DFT results

formula & space group & functional & result \\
\hline
IrKN2Na2 & Pnnm & HSE06 hybrid DFT & theoretical band gap 3.33 eV \\
CoRb2Rh2S4 & Fmmm & HSE06 hybrid DFT & theoretical least direct gap 1.35 eV \\